| formula | symmetry | system | functional | remark | result |
|---|---|---|---|---|---|
| O'3-sodium nickel oxide | C2/m, monoclinic | - | r2SCAN+U | - | single-axis rms displacement u_rms (Na, 298 K) 0.086 Å; single-axis rms displacement u_rms (Ni, 298 K) 0.058 Å; single-axis rms displacement u_rms (O, 298 K) 0.071 Å |
| tetragonal Mg2Ga | P4/nmm, tetragonal | - | MACE-MPA-0 (machine-learned potential) | - | elastic constant C44 16.29 GPa; Hill-averaged Poisson ratio 0.371 |
| trigonal Hg2Cd4S3Se3 | P3m1, trigonal | - | HSE | - | lattice parameter a 4.266 Å; lattice parameter c 20.89 Å; density 5.974 g/cc; ⟨d_NN⟩ 2.588 Å; shortest bond length from S to its first coordination sphere 2.551 Å; longest S bond length in the first coordination shell 2.591 Å |
| monoclinic Tl3La2NpSe6 | C2/m, monoclinic | - | r2SCAN+rVV10 | - | energy separation to the next valence band of the same spin 0.00 eV |
| triclinic Fe6O7F5 | P1, triclinic | - | r2SCAN+U | - | energy above hull (E_hull) 68 meV/atom; density 4.65 g/cc |
| cubic PtIn6Ge2O9 | Fm-3m, cubic | holes | r2SCAN+SOC | - | Seebeck coefficient α for a doping density of 1e+18/cm³ at 600 K 781 uV/K; Seebeck coefficient α for a doping density of 1e+19/cm³ at 600 K 582 uV/K; Seebeck coefficient α for a doping density of 1e+20/cm³ at 600 K 384 uV/K; Seebeck coefficient α for a doping density of 1e+21/cm³ at 600 K 186 uV/K |
| orthorhombic Mg3H4O | Cmcm, orthorhombic | - | HSE | - | calculated bandgap 5.0 eV |
| Nd3Ni13B2 | P6/mmm | - | revPBE | 4f moments left out | spin moment per Ni atom 0.32 μB |
| NaLiGeTeO6 | R3 | - | HSE06+BSE | - | lowest direct exciton binding energy 1.217 eV; energy of the lowest optically active exciton 4.641 eV; strong optical absorption onset E_onset at 10 μm⁻¹ 4.527 eV; spectral reflectance at 589 nm 9.301 %; real part of the complex refractive index at 589 nm 1.878 |
| cubic Y6Pt13Al4 | Im-3m, cubic | - | r²SCAN | - | average linear thermal expansion coefficient at room temperature 8.6 ×10⁻⁶ K⁻¹; mean CLTE, 300 K to 1000 K 8.9 ×10⁻⁶ K⁻¹; full-QHA average linear expansion coefficient α at room temperature 9.0 ×10⁻⁶ K⁻¹; mean Gruneisen coefficient γ(300 K) 1.88; thermal pressure coefficient at room temperature 4.0 MPa/K; zero-point volume expansion 0.29 % of volume |
| tetragonal W4FeIr5 | P4/mmm, tetragonal | - | r²SCAN | - | G 189 GPa; elastic modulus (E) 478 GPa; Poisson coefficient 0.26; density 20 g/cc; hydrostatic bulk modulus 336 GPa; universal anisotropy index (5G_V/G_R + K_V/K_R − 6) 0.61 |
| amorphous Al42Si36Hf22 oxynitride with 21% N | - | - | r2SCAN with HSE06's shift | a learned potential made the glass | calculated band gap energy by the Tauc method 4.746 eV; RI at 633 nm 1.826 |
| Lu2Si2O7 | C2/m | interstitial Lu | HSE | further charges may be stable | ZPL position for hole capture by a center of charge +2 4.34 eV; average vibrational quantum for hole capture by a center of charge +2 63 meV; emission bandwidth at room temperature for hole capture by a center of charge +2 0.62 eV |
| langasite-type BTGS | - | - | r²SCAN | without LO-TO splitting | highest Γ-point phonon frequency 998 1/cm |
| P63/mmc Zr(0001) on Fm-3m Co(111) | - | - | r2SCAN+rVV10 | - | interface separation energy 4.54 J/m^2; shortest nearest-neighbor distance across the interface 2.48 Å; work function of Zr minus that of Co -0.83 eV |
| PbFCl-type LaSeF | P4/nmm | (001) surface | r²SCAN | - | surface IP 6.4 eV |
| hexagonal VWSe2S2 | P-6m2, hexagonal | - | r2SCAN+rVV10 | - | F_vib(50 K) 44 meV/atom; F_vib(100 K) 42 meV/atom; F_vib(200 K) 29 meV/atom; F_vib(298 K) 6 meV/atom; F_vib(600 K) -104 meV/atom; F_vib(1000 K) -308 meV/atom |
| Hf2ON2 | P1 | - | r2SCAN+SOC | - | E_g (r2SCAN+SOC) 2.27 eV |
| monoclinic KNp2Br6 | C2/m, monoclinic | - | r2SCAN+rVV10 | - | energy above hull (E_hull) 102 meV/atom; cohesive energy per atom 3.98 eV atom⁻¹; density 4.94 g/cc |
| triclinic Rb2HgU3Se8 | P1, triclinic | - | r2SCAN+rVV10 | - | energy separation between the spin-up and spin-down valence band maxima 0.47 eV; energy of the other spin channel's band edge above the conduction band minimum 0.26 eV |
| trigonal Mg6Sn2Ge(0001) surface | P-3m1, trigonal | - | r²SCAN | on (0001), nearest to Mg and Sn | energy barrier for dissociating gaseous H2 on the surface (r²SCAN) 1.265 eV; final-state energy for H2 dissociation onto adjacent sites (r2SCAN) 1.18 eV; E_TS for H2 dissociation in r2SCAN 1.27 eV |
| YRh3Sn2 | P6mm | - | r²SCAN | - | Drude plasma frequency 4.50 eV; v_F,rms 8.05 ×10⁵ m/s; ρλ 20.1 ×10⁻¹⁶ Ω m²; minimum plasma frequency 3.00 eV; highest plasma frequency ω_p in any direction 6.55 eV; ρ_0λ along the best axis 10.2 ×10⁻¹⁶ Ω m² |
| trigonal Mg2ZnO3 | P-3m1, trigonal | aluminum-on-zinc substitution (AlZn) | r2SCAN with HSE06 band edges | - | transition level ε(1+/0) measured from the VBM 4.94 eV; donor ionization energy (1+/0) 0.02 eV |
| rhombohedral NiTa8C4S8 | R-3m, rhombohedral | - | r²SCAN | - | Ni spin moment magnitude (with SOC) 1.21 μB; net spin magnetic moment including spin–orbit interaction 1.63 μB per formula unit |
| triclinic LaVN3 | P1, triclinic | - | r²SCAN | signs depend on the cell's orientation | second-order NLO tensor element d33 73.8 pm/V; second-order NLO tensor element d31 66.0 pm/V; second-order NLO tensor element d32 -57.0 pm/V; second-order NLO tensor element d13 39.8 pm/V; second-order NLO tensor element d11 22.9 pm/V; second-order NLO tensor element d16 -15.1 pm/V |
| monoclinic Zr3FeIr2Ga2Al | Cm, monoclinic | - | r²SCAN | metallic, and in good metals electrons carry most of the heat | ratio of bulk modulus to shear modulus 1.93; longitudinal wave speed c_L 5.28 km s⁻¹; shear-wave speed c_s 2.92 km s⁻¹; average elastic wave velocity v_m 3.25 km s⁻¹; characteristic Debye temperature Θ 378 K; theoretical minimum κ_L 0.94 W/mK |
| orthorhombic ZnInAsSe | Pmn21, orthorhombic | temperature: 300, mass of: In, mass: 200.0 | Boltzmann equation in r2SCAN, with In's mass set to 200 | - | coherence fraction κ_C/(κ_P + κ_C) at room temperature from r2SCAN BTE calculations with one element's mass modified 0.73 %; four-phonon contribution to the total scattering rate of heat-carrying phonons at room temperature with one element's mass modified (BTE, r2SCAN) 11.9 %; phonon mean free path at 50% cumulative lattice thermal conductivity at room temperature (BTE, r2SCAN, one element's mass changed) 188.4 nm; lattice thermal conductivity along the a axis at room temperature from the Boltzmann transport equation in r2SCAN with the atomic mass of one element changed 8.64 W/mK; κ_l,b (300 K, BTE, r2SCAN, mass substitution on one element) 7.13 W/mK; κ_ph ∥ c (300 K, phonon BTE, DFT-r2SCAN, modified mass for one element) 7.19 W/mK |
| rhombohedral TlAl3(BO3)4 | R32, rhombohedral | - | r2SCAN shifted to the HSE06 gap | - | n(E ⊥ c) at 589 nm 1.90; refractive index along the c axis at 589 nm 1.78 |
| orthorhombic Ca2AlNO2 | Cmc21, orthorhombic | - | LDA | - | average volume per atom 14 Å3/atom |
| tetragonal Mg2Cd2CoCu3 | P4/mmm, tetragonal | 2 + 2 superlattice | LDA | doubtful: differences from other cells or methods may come from unequal k-meshes, smearings or other settings | net magnetization 0.1 μ_B/atom |
| Pd2BiTe3 | P-3m1 | - | GGA-PBEsol | without LO-TO splitting | highest Γ-point phonon frequency 189 1/cm |
| orthorhombic Sc4Bi3Te | Cmmm, orthorhombic | carbon interstitial (C_{i}) | r2SCAN+rVV10 | - | relaxation volume of one C interstitial 18.4 Å^3; change in total magnetic moment of the cell on adding one C atom 0.00 μB |